First-principles data

CaY₂Zr₂C₃ [P6₃/mmc, #194]; r²SCAN; magnetic moment per formula unit: 0.00 μB